PbTeO3 (space group #76) | AMSET without the carriers' screening of phonons (r2SCAN's bands fitted to HSE06's, with spin-orbit coupling) | mobility of holes at 900 K by AMSET: 0.0 cm²/(V s) | peak power factor with holes at 900 K by AMSET: 2.4 μW/(cm K²) | Seebeck coefficient with 10¹⁹ holes per cm³ at 900 K by AMSET: 589 μV/K | peak figure of merit with holes at 900 K for an assumed lattice: 0.21 | mobility of holes at 900 K by AMSET along the second-best axis: 1 cm²/(V s) | rate at which polar phonons scatter holes in the pure crystal at 900 K: 1170.3 per ps